DFT results

r²SCAN+rVV10 run on Sb8TeSe2 (C2/m) finished: volume of the conventional unit cell (22 atoms) = 660.8 Å³